Simulation summary

## WO3N2H4 (P3221)
r²SCAN+rVV10 results
D_calc: 4.99 g/cc
cohesive energy: 4.65 eV atom⁻¹